Calculated properties

- SnPbF8 in Cmmm: DFT-r2SCAN total magnetic moment per atom 0.00 μ_B/atom